tetragonal Ga2Zr3 in No. 127 | DFT-r2SCAN | density 6.86 g/cm³ | energy above competing phases -10 meV/atom | cohesive energy 5.17 eV/atom | states at Fermi level 0.66 per eV per atom